First-principles data

Q: What does RPBE give for monoclinic Mg4ZnCdO6 in Pm?
A: The conventional cell volume (Z = 1) is 128.8 Å³.

Q: What does rev-vdW-DF2 give for rhombohedral SnSi4C3Ge2 in R3m?
A: The conventional cell volume (hexagonal axes, Z = 3) is 446.4 Å³.

Q: What does PET-OMat-S (machine-learned potential) give for orthorhombic Fe3CoNi3 in Imm2?
A: The conventional cell volume is 156.3 Å³, the number of atoms in the cell is 14 and the volume per atom is 11.16 Å³.

Q: What does r²SCAN give for tetragonal Ba2P in I4/mmm?
A: The conventional cell volume (12 atoms) is 430.3 Å³.

Q: What does r2SCAN+rVV10 give for cubic CsRb2CrF6 in Fm-3m?
A: The conventional cell volume (Z = 4) is 789.2 Å³.

Task: estimate the r²SCAN result for orthorhombic BaLaPd2 in Pbcm.
Answer: conventional cell volume 451.4 Å³, number of formula units Z 4 and volume per atom 28.21 Å³

Q: What does GGA-PBEsol give for triclinic Ba4AsP11 in P1?
A: The conventional cell volume is 391.7 Å³ and the number of formula units Z is 1.

Q: What does r²SCAN give for orthorhombic AgCd2InS4 in Pmn21?
A: The conventional cell volume is 400.6 Å³ and the number of formula units Z is 2.